First-principles data

Crystal & Symmetry & System & Theory & Remark & Result \\
\hline
Mg2HgCdS4 & I-42m & Mg on Cd's site, in the growth that favours it most & r2SCAN with HSE06 band edges & further charges may be stable & formation energy with the Fermi level at midgap 0.02 eV \\
monoclinic Y4AuTe2Se & P2/m & - & r2SCAN+rVV10 & metallic, and in good metals electrons carry most of the heat & ratio of bulk modulus to shear modulus 2.00; P-wave velocity V$_P$ 4.08 km s⁻¹; transverse wave speed c$_T$ 2.23 km s⁻¹; average elastic wave velocity v$_m$ 2.49 km s⁻¹; Θ$_D$ 247 K; theoretical minimum κ$_L$ 0.53 W/mK \\
Ba$_5$Sb$_4$ & #64 & electrons & r2SCAN+SOC & The undoped crystal's own electrons and holes change the coefficient by 10 μV/K or more up to 10¹⁹ per cm³ at 600 K and up to 10²⁰ at 900 K, and the second set's often at heavier doping and lower temperature too. Those values, of which some even have their sign reversed, hang on the gap, and on giving electrons and holes the same relaxation time. r2SCAN usually makes a gap too narrow. HSE06 gives these bands a gap of 0.69 eV & peak thermoelectric power factor per relaxation time at 300 K 25 ×10¹⁰ W/(m K² s); peak thermoelectric power factor per relaxation time at 600 K 32 ×10¹⁰ W/(m K² s); peak thermoelectric power factor per relaxation time at 900 K 33 ×10¹⁰ W/(m K² s) \\
GaSbS$_4$ & #10 & - & perturbation theory (r2SCAN) & - & ε$_{inf}$ specified in the AMSET settings 7.9 \\
olivine-type Mg$_2$SiS$_4$ & #62 & S-on-Si antisite (SSi) & r2SCAN with HSE06 band edges & - & (2+/0) defect level above the top of the valence band 1.31 eV; (2+/0) defect level below the bottom of the conduction band 2.71 eV; (0/1-) defect level above the top of the valence band 2.29 eV; (0/1-) defect level below the bottom of the conduction band 1.73 eV; (1-/2-) defect level above the top of the valence band 2.54 eV; (1-/2-) defect level below the bottom of the conduction band 1.49 eV \\
TlNi(BO3)2 & R-3 & - & r2SCAN+U & - & effective mass of holes in the a–b plane 1.5 m0; m$_h$* (∥ c) 1.8 m0 \\
In(101) covered by Ni$_3$Si(111) & - & - & r2SCAN+rVV10 & - & work of separation 2.30 J/m2; closest atomic contact across the interface 2.47 Å; ΔΦ (film relative to the substrate) 1.12 eV \\
CaAgF$_3$ & #62 & (100)-oriented surface, 2 F termination above AgF, from the bulk band edges & r2SCAN & - & surface electron affinity χ 3.54 eV \\
Dy(OH)$_2$Cl & #11 & electrons & HSE06 & - & peak thermoelectric power factor per relaxation time at 300 K 4.1 ×10¹⁰ W/(m K² s); peak thermoelectric power factor per relaxation time at 600 K 12 ×10¹⁰ W/(m K² s); peak thermoelectric power factor per relaxation time at 900 K 22 ×10¹⁰ W/(m K² s) \\
Cr$_4$Mn & #87 & - & r2SCAN & - & Fermi-level density of states 0.58 per eV per atom \\
CsKAu$_4$P$_2$ & #119 & - & r2SCAN+rVV10 & - & electron effective mass for density of states calculations 0.48 m0; CB effective density of states at 300 K 8.4e+18 cm⁻³; ΔE to next CB 0.25 eV; m$_h$* 0.50 m0; DOS effective mass m*$_{DOS}$ (holes) 1.6 m0; hole effective density of states (Nv) at 300 K 5.2e+19 cm⁻³ \\
SrYAgS$_3$ & #62 & - & HSE06 & - & calculated band gap 2.38 eV \\